compound  space group  functional  result
AlAsSiSe  P3m1  rVV10  unit cell volume (4 atoms) 98.52 Å³; volume per atom 24.63 Å³
Al$_{2}$GaSb$_{3}$  R3  MACE-MPA-0 (machine-learned potential)  unit cell volume (hexagonal axes, Z = 6) 1075 Å³
Lu$_{2}$Ru$_{3}$Zn$_{3}$  R$\bar{3}$m  DFT (r2SCAN)  conventional cell volume (hexagonal axes) 389.0 Å³; number of formula units Z 3; volume per atom 16.21 Å³
La$_{8}$Ge$_{3}$SbTe$_{4}$  R$\bar{3}$m  r2SCAN+rVV10  unit cell volume (hexagonal axes) 1584 Å³; number of atoms in the cell 48
cryolite-type Na$_{3}$ScCl$_{6}$  -  DFT (r2SCAN)  volume of the conventional unit cell (Z = 2) 470.0 Å³
Ba3Sc2O7  I4/mmm  DFT (LDA)  unit cell volume 357.5 Å³; number of atoms in the cell 24
YNiBN  P4/nmm  DFT (PBE)  conventional cell volume (8 atoms) 92.00 Å³
Li$_{3}$Ni$_{3}$MnO$_{8}$  C2/m  DFT (r2SCAN)  volume of the conventional unit cell 267.6 Å³; number of atoms in the cell 30
TaRh  Pmma  vdW-DF3-opt2  cell volume (Z = 2) 62.73 Å³
ZrTe$_{2}$  R$\bar{3}$m  r2SCAN+rVV10  cell volume V (hexagonal axes, 9 atoms) 288.7 Å³
MgLaIrGe$_{2}$  I$\bar{4}$m2  SevenNet-0 (machine-learned potential)  conventional cell volume 200.2 Å³; number of atoms in the cell 10; volume per atom 20.02 Å³
Al$_{5}$P$_{3}$As$_{2}$  I$\bar{4}$m2  LAK  conventional cell volume 436.5 Å³; number of formula units Z 2
Nb$_{3}$V$_{2}$N$_{5}$  Amm2  DFT (PBEsol)  cell volume (20 atoms) 195.3 Å³; volume per atom 9.763 Å³
CO$_{2}$  R32  DFT (PBE)  unit-cell volume (hexagonal axes) 253.8 Å³; number of formula units Z 9
LaRu$_{2}$Ge$_{2}$  I4/mmm  DFT (r2SCAN)  conventional cell volume (10 atoms) 188.2 Å³
RbTbSe$_{2}$  R$\bar{3}$m  vdW-DF-cx  unit cell volume (hexagonal axes, Z = 3) 360.4 Å³
Ti$_{3}$Al  P6$_{3}$/mmc  PET-OMAD-S (machine-learned potential)  unit-cell volume 129.0 Å³; number of formula units Z 2
MgSc$_{2}$HfN$_{4}$  P2/m  SOGGA  unit cell volume (Z = 1) 88.14 Å³
CsAuS  Cmcm  DFT (PBEsol)  unit-cell volume (12 atoms) 390.6 Å³; volume per atom 32.55 Å³
Cu2GeTeSe2  Imm2  DFT (r2SCAN)  cell volume V 278.2 Å³; number of atoms in the cell 12
Rb$_{2}$Tl$_{2}$In  P1  r2SCAN+rVV10  cell volume 379.3 Å³; number of atoms in the cell 10
PbGeSi$_{4}$N$_{8}$  R3m  GFN1-xTB (tight binding)  volume of the unit cell (hexagonal axes) 419.7 Å³; number of formula units Z 3
RuNi4Al5  C2/m  MACE-MPA-0 (machine-learned potential)  unit cell volume 248.2 Å³; number of atoms in the cell 20
TlAlTi$_{3}$O$_{8}$  R$\bar{3}$m  r2SCAN+rVV10  volume of the unit cell (hexagonal axes, 39 atoms) 592.8 Å³